Simulation summary

compound; space group; functional; formation energy [eV per atom]
Ti₂NbPt; Ama2; r2SCAN; -0.65